Simulation summary

Be$_{2}$SnSiP$_{4}$ [I$\bar{4}$, tetragonal] by a fit to the RPA's screening (on r²SCAN's bands) → screening parameter 1.26 Å⁻¹